Formula & Symmetry & Method & Remark & Result \\
\hline
NaLiIn2Te4 & I-4 & PET-OMAD-S (machine-learned potential) & - & volume of the unit cell (16 atoms) 564.1 Å³ \\
GaGeS & R-3m & rev-vdW-DF2 & - & volume of the unit cell (hexagonal axes) 406.8 Å³; number of formula units Z 6; volume per atom 22.60 Å³ \\
cubic BaSnO3 & Pm-3m & RPBE+D3 & - & volume of the unit cell 74.12 Å³; number of atoms in the cell 5 \\
DyPtAl & Pnma & DFT (r2SCAN) & - & volume of the unit cell 233.5 Å³; number of formula units Z 4; volume per atom 19.46 Å³ \\
full-Heusler Fe2TiSn & - & r²SCAN+rVV10 & - & volume of the unit cell 228.0 Å³; number of atoms in the cell 16 \\
La3O4At & P4/mmm & DFT-PBEsol & - & volume of the unit cell (8 atoms) 165.5 Å³ \\
ZnBeTe2 & R3m & r²SCAN+rVV10 & - & volume of the unit cell (hexagonal axes) 303.2 Å³; number of formula units Z 3 \\
Ta7Si5As6Se & P-4m2 & DFT (r2SCAN) & - & volume of the unit cell 622.8 Å³; number of atoms in the cell 38 \\
In5Ga3 & Pmmm & SevenNet-l3i5 (machine-learned potential) & - & volume of the unit cell (8 atoms) 195.8 Å³ \\
GeSnS2Se2 & Cm & rVV10 & - & volume of the unit cell 284.1 Å³; number of formula units Z 2 \\
PbCdS2 & Pmn21 & PET-MAD-S 1.6 (machine-learned potential) & doubtful: it relaxed to a cell whose proportions differ from the given one's by over 8% & volume of the unit cell 200.5 Å³; number of atoms in the cell 8 \\
Li2CaSiS4 & I-42m & PET-MAD-S 1.6 (machine-learned potential) & - & volume of the unit cell (16 atoms) 308.8 Å³ \\
KBiO2 & C2/c & hybrid DFT (HSE06) & - & volume of the unit cell 315.5 Å³; number of atoms in the cell 16 \\
CaScTi(PO4)3 & R3c & r²SCAN+U & - & volume of the unit cell (hexagonal axes, Z = 6) 1429 Å³ \\
Ba2Ir7O18 & P-1 & DFT (r2SCAN) & - & volume of the unit cell (Z = 1) 327.8 Å³ \\
TaNb2W8 & C2/m & DFT-PBEsol & - & volume of the unit cell 354.3 Å³; number of formula units Z 2; volume per atom 16.10 Å³ \\
Al3InN4 & P-43m & PET-OMat-S (machine-learned potential) & - & volume of the unit cell 94.76 Å³; number of formula units Z 1 \\
Sn2Ge3S2Se3 & R3m & hybrid DFT (HSE06) & - & volume of the unit cell (hexagonal axes) 724.3 Å³; number of formula units Z 3; volume per atom 24.14 Å³ \\
MgCO3 (magnesium carbonate) & Pnma & PET-OMAD-S (machine-learned potential) & - & volume of the unit cell 192.7 Å³; number of formula units Z 4 \\
Th2N2S & I4/mmm & DFT (r2SCAN) & - & volume of the unit cell 197.6 Å³; number of formula units Z 2 \\
Al6Ge & Amm2 & DFT (r2SCAN) & - & volume of the unit cell (154 atoms) 2653 Å³; volume per atom 17.23 Å³ \\
SrAl4 & I4/mmm & PET-OMat-S (machine-learned potential) & - & volume of the unit cell (Z = 2) 223.3 Å³ \\
Pb4SSeTe2 & Pmm2 & PET-MAD-S 1.6 (machine-learned potential) & - & volume of the unit cell (8 atoms) 253.6 Å³ \\
KF & Fm-3m & PET-OMAD-S (machine-learned potential) & - & volume of the unit cell 149.7 Å³; number of atoms in the cell 8 \\